Simulation summary

- hexagonal BeHfSi (P63/mmc, hexagonal): the Boltzmann equation for a metal (r2SCAN, scaled by Ziman's formula, with PBEsol's spin-orbit correction) phonon-limited resistivity at 77 K by Ziman's formula in r2SCAN, with any correction for spin-orbit coupling 2.27 μΩ cm
- monoclinic Ba2In3Pt (Cm, monoclinic): the Boltzmann equation for a metal (r2SCAN, scaled by Ziman's formula, with PBEsol's spin-orbit correction) phonon-limited resistivity at 77 K by Ziman's formula in r2SCAN, with any correction for spin-orbit coupling 12.94 μΩ cm
- tetragonal ReV3W (I4mm, tetragonal), spin-orbit: if heavy: the Boltzmann equation for a metal (r2SCAN, scaled by Ziman's formula, with PBEsol's spin-orbit correction) phonon-limited resistivity at 77 K by Ziman's formula in r2SCAN, with any correction for spin-orbit coupling 0.75 μΩ cm